Simulation summary

When Mo2N (P63/mmc) is calculated with PBEsol+DMFT, the electronic specific heat coefficient Cel/T is 7.092 mJ/(mol K²).
When the (001) face of marcasite-type ruthenium dinitride (RuN2) (slab thickness = 4.0 Å) is calculated with PBEsol+DMFT, the electronic specific heat coefficient Cel/T is 5.001 mJ/(mol K²).
We ran PBEsol+DMFT on ScNi2 (Fd-3m) and found that its electronic specific heat coefficient Cel/T is 5.001 mJ/(mol K²).
When Ni2GaS3 (Cm) (ordered Cm structure) is calculated with PBEsol+DMFT, the electronic specific heat coefficient Cel/T is 10.920 mJ/(mol K²).